Simulation summary

Task: estimate the BEEF-vdW result for Mo2Ir3Co3 [Pm] (remark: other calculations of this phase find no net moment).
Answer: magnetic moment 1.97 μB per formula unit